Calculated properties

According to r2SCAN with hybrid band edges, the interface between amorphous Ga0.8La0.2O1.5 and GaN (remark: a learned potential made the glass) has a valence band offset (hole barrier) of 0.968 eV.
According to r2SCAN with HSE06 band edges, crystalline Zr3TiN4 on an amorphous HfO2 substrate (remark: a learned potential made the glass; doubtful) has a p-type barrier height of 4.399 eV.
At the r2SCAN with HSE06 band edges level, HfTi on amorphous SiO2 (remark: a learned potential made the glass; doubtful) shows a p-type barrier height of 5.535 eV.
According to r2SCAN with hybrid band edges, the interface between amorphous Sn0.6Ta0.4O2.2 and GaN (remark: a learned potential made the glass) has a valence band offset (hole barrier) of 1.268 eV.
At the r2SCAN+rVV10 with HSE06 band edges level, the single-layer BiOI/NbC(100) interface (remark: this method failed a lab check: a barrier's change between two contacts, against spectra) shows a p-type barrier height of 2.63 eV.
According to r2SCAN with hybrid band edges, the interface between amorphous Al0.7Ga0.3O1.5 and GaN (remark: a learned potential made the glass) has a valence band offset (hole barrier) of 1.311 eV.
At the r2SCAN with HSE06 band edges level, crystalline MoWC2 on an amorphous ZrO2 substrate, with 4.5 interfacial O atoms per nm² (remark: a learned potential made the glass; doubtful) shows a p-type barrier height of 3.723 eV.
According to r2SCAN with HSE06 band edges, HfTi on amorphous HfSiO4 (remark: a learned potential made the glass; doubtful) has a p-type barrier height of 4.74 eV.
According to r2SCAN with HSE06 band edges, crystalline Nb3ZrC4 on an amorphous ZrO2 substrate, with 4.5 interfacial O atoms per nm² (remark: a learned potential made the glass; doubtful) has a p-type barrier height of 4.132 eV.
At the r2SCAN with HSE06 band edges level, crystalline Hf3NbC4 on an amorphous ZrO2 substrate (remark: a learned potential made the glass; doubtful) shows a p-type barrier height of 3.771 eV.
According to r2SCAN with HSE06 band edges, largely disordered Pb on an amorphous Al2O3 substrate, with 2 interfacial O atoms per nm² (remark: a learned potential made the glass; doubtful) has a p-type barrier height of 3.634 eV.
At the r2SCAN+rVV10 with HSE06 band edges level, Y2C(0001)/PbSe(111), fit 4 (remark: this method failed a lab check: a barrier's change between two metals on one substrate) shows a p-type barrier height of 0.750 eV.